Computed values

With r2SCAN+rVV10, we obtain for GaAlSb2 (P-4m2) an orientation-averaged linear CTE (1000 K) of 6.1 ppm/K and an orientation-averaged linear CTE (1300 K) of 6.1 ppm/K.